Calculated properties

Within DFT-PBEsol, rock-salt InN [#225] is found to have a volume of the unit cell (8 atoms) of 99.91 Å³.
Within DFT (r2SCAN), the cesium magnesium mercury arsenide CsMg2Hg2As3 [#47] is found to have a volume of the unit cell (8 atoms) of 219.3 Å³.
the lanthanum iron oxide LaFeO3 [#221] was studied in DFT-PBEsol, where its volume of the unit cell equals 55.20 Å³ and its number of formula units Z equals 1.
Within DFT-PBE, TiSiC2 [#186] is found to have a volume of the unit cell of 94.57 Å³ and a number of formula units Z of 2.
Fe2MoO6 [Cc] was studied in r²SCAN+U, where its volume of the unit cell (Z = 8) equals 781.2 Å³.
Ru2MnSn [Fm-3m] was studied in DFT (r2SCAN), where its volume of the unit cell equals 239.0 Å³ and its number of formula units Z equals 4.
Within DFT (r2SCAN), the hafnium copper silicide HfCuSi [#62] is found to have a volume of the unit cell of 179.8 Å³ and a number of atoms in the cell of 12.
the Rh-Co compound RhCo [#10] was studied in DFT-PBEsol, where its volume of the unit cell equals 72.67 Å³ and its number of formula units Z equals 3.
Li2Ni3O6 [P-1] was studied in r²SCAN+U, where its volume of the unit cell (11 atoms) equals 100.2 Å³.
SrSnSe2 [P4/mmm] was studied in DFT-PBEsol, where its volume of the unit cell equals 112.5 Å³, its number of formula units Z equals 1 and its volume per atom equals 28.14 Å³.
Within DFT (r2SCAN), K3CuF6 [P21/c] is found to have a volume of the unit cell (Z = 2) of 319.2 Å³.
Within DFT-PBE, the Sr-Ca-Rh compound SrCaRh [#62] is found to have a volume of the unit cell of 335.8 Å³, a number of atoms in the cell of 12 and a volume per atom of 27.98 Å³.
CsPbO6I [#149] was studied in SCAN+rVV10, where its volume of the unit cell equals 171.3 Å³ and its number of formula units Z equals 1.
BeCd3SeTe3 [#8] was studied in DFT (r2SCAN), where its volume of the unit cell equals 482.8 Å³, its number of formula units Z equals 2 and its volume per atom equals 30.17 Å³.
Within DFT (r2SCAN), the Cu-Al compound CuAl [#221] is found to have a volume of the unit cell of 25.85 Å³, a number of formula units Z of 1 and a volume per atom of 12.92 Å³.
Within DFT (r2SCAN), the zirconium titanium carbide ZrTi4C5 [#166] is found to have a volume of the unit cell (hexagonal axes) of 321.9 Å³ and a number of formula units Z of 3.
the manganese boride Mn3B4 [#71] was studied in DFT (r2SCAN), where its volume of the unit cell (14 atoms) equals 113.8 Å³.
the beryllium tin sulfide Be4SnS4 [#164] was studied in r²SCAN+rVV10, where its volume of the unit cell equals 168.7 Å³, its number of formula units Z equals 1 and its volume per atom equals 18.74 Å³.
Within r²SCAN+rVV10, YAuSTe [R-3m] is found to have a volume of the unit cell (hexagonal axes) of 637.6 Å³ and a number of atoms in the cell of 24.
Within PBE+D3, BiSeI [#62] is found to have a volume of the unit cell of 383.4 Å³, a number of formula units Z of 4 and a volume per atom of 31.95 Å³.
Hf4BN2 [#166] was studied in DFT-PBEsol, where its volume of the unit cell (hexagonal axes) equals 287.7 Å³ and its number of formula units Z equals 3.
Within DFT (r2SCAN), Al7GaC2O8 [#8] is found to have a volume of the unit cell of 450.7 Å³ and a number of formula units Z of 2.
FeGe3O8 [#65] was studied in r²SCAN+U, where its volume of the unit cell equals 220.8 Å³, its number of formula units Z equals 2 and its volume per atom equals 9.200 Å³.
Within r²SCAN+U, the sodium silver copper fluoride NaAgCu2F8 [#82] is found to have a volume of the unit cell of 295.2 Å³, a number of atoms in the cell of 24 and a volume per atom of 12.30 Å³.